First-principles data

RbTi5Se8 (C2/m) by r2SCAN -> electronic density of states at the Fermi level N(EF) 0.40 per eV per atom
LiRh3Cd4 (I4/mmm) by r2SCAN -> electronic density of states at the Fermi level N(EF) 0.33 per eV per atom
Mn6TaO12 (R-3) by r2SCAN+U -> electronic density of states at the Fermi level N(EF) 0.19 per eV per atom
LaYPt (P4/nmm) by r2SCAN -> electronic density of states at the Fermi level N(EF) 1.12 per eV per atom
Ca2NiB10 (Pbam) by r2SCAN -> electronic density of states at the Fermi level N(EF) 0.063 per eV per atom
Cu3GeSe3S (Cm) by r2SCAN -> electronic density of states at the Fermi level N(EF) 0.55 per eV per atom
ZnInBi (F-43m) by r2SCAN+rVV10 -> electronic density of states at the Fermi level N(EF) 0.11 per eV per atom
Pd3AuSn2 (Pmc2_1) by r2SCAN -> electronic density of states at the Fermi level N(EF) 0.31 per eV per atom
AgBi2SnSe5 (Cmc21) by r2SCAN+rVV10 -> electronic density of states at the Fermi level N(EF) 0.25 per eV per atom
BaAg3Ga2 (P6/mmm) by r2SCAN -> electronic density of states at the Fermi level N(EF) 0.63 per eV per atom
Pd5CuAg4 (P4/mmm) by r2SCAN -> electronic density of states at the Fermi level N(EF) 0.40 per eV per atom
Ti2PdC (R3m) by r2SCAN -> electronic density of states at the Fermi level N(EF) 0.85 per eV per atom
Nb2CSe2 (R-3m) by r2SCAN+rVV10 -> electronic density of states at the Fermi level N(EF) 0.20 per eV per atom
Ag4InF8 (R-3m) by r2SCAN -> electronic density of states at the Fermi level N(EF) 0.43 per eV per atom
Fe5Si3 (I4/mcm) by r2SCAN -> electronic density of states at the Fermi level N(EF) 0.37 per eV per atom
Sc3IrZn8 (R3m) by r2SCAN -> electronic density of states at the Fermi level N(EF) 0.36 per eV per atom